Simulation summary

Formula & Space group & Theory & Absorption of a small sphere in water (400 to 700 nm) [μm²/μm³] & Absorption of a small sphere in water (700 to 1350 nm) [μm²/μm³] \\
\hline
Ir$_3$VZr$_2$ & P6$_3$/mmc & r²SCAN & 9.7 & 3.3 \\
SnCo$_2$Ti$_2$ & R$\bar{3}$m & r²SCAN & 11 & 3.5 \\
Hf$_3$Se & Cmcm & r²SCAN & 13 & 4.3 \\
Co$_2$VTi & P4/mmm & r²SCAN & 7.2 & 4.3 \\
PdPt2Cu6 & R-3m & r²SCAN & 16 & 4.3 \\